Within HSE06, the (Al_La + N_O) complex in A-lanthana (remark: Al_La–N_O(+5) may not be converged) is found to have a net magnetic moment of the defect with charge +5 of 0 μ_B.

The (Hf_Zr + La_Zr) complex in monoclinic zirconium dioxide was studied in HSE06 (remark: the host may rearrange around Hf_Zr–La_Zr(+1)), where its net magnetic moment of the defect with charge +1 equals 2 μ_B.

The (F_O + Y_Ge) complex in alpha-quartz germania in P3121 was studied in HSE06, where its net magnetic moment of the defect with charge +1 equals 1 μ_B, its net magnetic moment of the defect with charge 0 equals 0 μ_B and its net magnetic moment of the defect with charge -2 equals 0 μ_B.

Within HSE06, the (La_Al + Zn_Al) complex in alpha-aluminum oxide in R-3c (remark: the host may rearrange around La_Al–Zn_Al(+2); another spin is within 0.1 eV) is found to have a net magnetic moment of the defect with charge +2 of 3 μ_B.